DFT results

With r²SCAN, we obtain for AgCu$_{2}$F$_{6}$ (silver copper fluoride) [P2$_{1}$/c, monoclinic] a shear modulus of 21.8 GPa, a Young's modulus of 59.0 GPa, a Poisson ratio of 0.35, a density of 5.11 g/cm³, a hydrostatic bulk modulus of 66.5 GPa and a universal anisotropy index of 3.1.
With r²SCAN, we obtain for the La-Cu-In compound LaCu$_{4}$In$_{8}$ [I4/mmm, tetragonal] a mean Bader basin volume (La) of 23.8 Å³, a mean Bader basin volume (Cu) of 15.9 Å³ and a mean Bader basin volume (In) of 22.1 Å³.
Calculations on BaInSn [P-6m2] with r²SCAN yield a net magnetic moment of 0.00 μB/atom.
Calculations on Dy$_{4}$AlS$_{2}$ (dysprosium aluminum sulfide) [Cmcm, orthorhombic] with r²SCAN yield a volume of 24.2 Å³/atom.
Calculations on Ca$_{3}$PbCl$_{8}$ (calcium lead chloride) [R-3m, rhombohedral] with r2SCAN+SOC yield a valence spin splitting of 0.00 meV, a valence spin splitting coefficient α of 0.00 eV Å, a conduction spin splitting of 0.00 meV and a conduction spin splitting coefficient α of 0.00 eV Å.
With r²SCAN, we obtain for Ag$_{2}$SiF$_{8}$ [C2/m, monoclinic] a nearest neighbours (Si–F) of 1.68 Å and a nearest neighbours (Ag–F) of 2.04 Å.
With HSE06, we obtain for NiAgAl2 [R3m] a lowest optical phonon at the zone centre (negative if imaginary) of 71.69 cm⁻¹.
With r²SCAN, we obtain for ZrAsP [P4/nmm, tetragonal] a states at the Fermi level of 0.35 per eV per atom.
With r²SCAN, we obtain for Zr$_{2}$Cr$_{4}$Fe$_{3}$C$_{3}$ (zirconium chromium iron carbide) [C2/c, monoclinic] a field gradient Vzz (Zr) of 4.16 ×10²¹ V/m², a field gradient's asymmetry (Zr) of 0.47, a quadrupole coupling size (Zr) of 17.7 MHz and a highest NQR line (Zr) of 5.10 MHz.
Calculations on the XPS Ca 2p3/2 signal of calcium molybdate [C2/m, monoclinic] with HSE06 yield a binding energy from the valence band top of 342.48 eV.
Calculations on holes in Tb2SnS5 [Pbam] with r2SCAN+SOC (remark: The undoped crystal's own electrons and holes change the coefficient by 10 μV/K or more up to 10¹⁹ per cm³ at 600 K and up to 10²⁰ at 900 K, and the second set's often at heavier doping and lower temperature too. Those values, of which some even have their sign reversed, hang on the gap, and on giving electrons and holes the same relaxation time. r2SCAN usually makes a gap too narrow. In the DFT code and without spin-orbit coupling, HSE06 gives these bands a gap of 0.93 eV) yield a Seebeck coefficient at 300 K (doping 1e+18 per cm³) of 555 μV/K, a Seebeck coefficient at 300 K (doping 1e+19 per cm³) of 358 μV/K, a Seebeck coefficient at 300 K (doping 1e+20 per cm³) of 176 μV/K and a Seebeck coefficient at 300 K (doping 1e+21 per cm³) of 66 μV/K.
With r²SCAN, we obtain for Li$_{4}$YPu$_{3}$S$_{8}$ (lithium yttrium plutonium sulfide) [R-3m, rhombohedral] a mean Bader basin volume (Li) of 4.0 Å³, a mean Bader basin volume (Y) of 14.3 Å³, a mean Bader basin volume (Pu) of 20.0 Å³ and a mean Bader basin volume (S) of 31.2 Å³.
With r²SCAN, we obtain for Cs$_{3}$LaLu$_{2}$S$_{6}$ (cesium lanthanum lutetium sulfide) [Cm, monoclinic] a formation energy of -2.11 eV/atom.
With r²SCAN, we obtain for thortveitite-type scandium pyrogermanate ((100) plane strained biaxially by +0.75%) a lowest optical phonon at the zone centre (negative if imaginary) of 19.99 cm⁻¹.
Calculations on CeSn3 [Pm-3m] with revPBE+D3 yield a bulk modulus of 69 GPa. When CeSn3 (Pm-3m) is measured, the bulk modulus is 55 GPa.
Calculations on a (100)-oriented CdGaAlSnAs$_{4}$ surface [I-4, tetragonal] with r²SCAN yield a surface energy of 0.71 J/m2.